DFT results

tetragonal Ti₅MnFe₄ (space group P4/mmm, No. 123) / DFT (r2SCAN) / colour CIELAB (L*): 81 / colour CIELAB (a*): 1 / colour CIELAB (b*): 0.00 / colour CIELAB (C*): 1
trigonal Rb₃Li₂VF₈ (space group P-3m1, No. 164) / hybrid DFT (HSE06) / computed band gap: 3.65 eV
orthorhombic TaVRhPt (space group Pmmm, No. 47) / DFT (r2SCAN) / plasma frequency: 4.09 eV / rms Fermi velocity: 4.14 ×10⁵ m/s / resistivity times mean free path: 13.3 ×10⁻¹⁶ Ω m² / lowest plasma frequency: 3.66 eV / highest plasma frequency: 4.30 eV / resistivity times mean free path along best axis: 11.8 ×10⁻¹⁶ Ω m²
tetragonal Sr₂Ag₃AuIn₄ (space group P-4m2, No. 115) / DFT (r2SCAN) / width of hyperbolic range: 0.00 eV / mean interband ε2 from 800 to 2500 nm: 36
monoclinic TaNb₃Pt₄Si₄ (space group Pm, No. 6) / PET-OMat-S (machine-learned potential) / volume: 15.4 Å³ per atom
tetragonal Pd₂CuZn (space group P4/mmm, No. 123) / DFT (r2SCAN) / quadrupole coupling size (Cu): 2.67 MHz / highest NQR line (Cu): 1.34 MHz / field gradient Vzz (Zn): 0.41 ×10²¹ V/m² / field gradient's asymmetry (Zn): 0.00 / quadrupole coupling size (Zn): 1.20 MHz / highest NQR line (Zn): 0.359 MHz
triclinic SrCo(CO₃)₂ (space group P-1, No. 2) / r2SCAN+U / mean spins with what they induce (Co): 3 μB
triclinic KAl₂Br₈ (space group P-1, No. 2) / r2SCAN+rVV10 shifted to the HSE06 gap / refractive index at 589 nm (at 30° from a): 1.70 / refractive index at 589 nm (at 16° from c): 1.77 / refractive index at 589 nm (at 54° from b): 1.95
Sr2SmSbO6 (space group P21/c), Sb on Sm's site, in the growth that favours it most / r2SCAN with HSE06 band edges (remark: further charges may be stable) / formation energy with Fermi level in mid gap: 0.77 eV
monoclinic CaSF (space group C2/m, No. 12) / AM05 / formation energy: -2.68 eV per atom
Ba4Pt3Zn (space group Pmm2) / DFT (r2SCAN) / states at the Fermi level per eV per atom of its element (Ba 5d): 0.57 / states at the Fermi level per eV per atom of its element (Pt 5d): 0.093 / states at the Fermi level per eV per atom of its element (Zn 3d): 0.007
tetragonal KMoPO₅Cl (space group P4/nmm, No. 129), (1 0 0) surface plane, 12.9 Å thick film / r2SCAN+rVV10 / surface ionization energy: 5.88 eV